Calculated properties

orthorhombic CaMgP2Sr (space group Cmc21, No. 36) by r2SCAN+SOC -> undoped conductivity over relaxation time (900 K) 0.00073 ×10¹⁸ per Ω m s